First-principles data

| crystal | symmetry | theory | result |
|---|---|---|---|
| CaLaBiZrO6 | R3 | r²SCAN | unit cell volume (hexagonal axes, 30 atoms) 452.6 Å³ |
| LaPd4Te2 | P42/mnm | r²SCAN | unit cell volume 283.9 Å³; number of atoms in the cell 14 |
| Tm3InB | Pm-3m | r²SCAN | unit cell volume (5 atoms) 120.6 Å³; volume per atom 24.13 Å³ |
| Ir5Ni | P4/mmm | r²SCAN+SOC | cell volume (6 atoms) 81.75 Å³ |